[r2SCAN+rVV10] 33.3In2O3-40SiO2-26.7WO3 glass (mol%) (remark: a learned potential made the glass): density = 5.52 g/cm³
[r2SCAN meta-GGA] SrIrPdSn2 (P4/nmm, no. 129): density = 9.06 g/cm³